Calculated properties

Q: What does EAM (force field) give for W<sub>3</sub>Mo [Immm] (+1% biaxial strain in the (010) plane) (remark: without LO-TO splitting)?
A: The highest zone-center phonon is 248 cm⁻¹.